First-principles data

Cs2AgCl (space group R-3m) by HSE06 → calculated E$_g$ 1.9 eV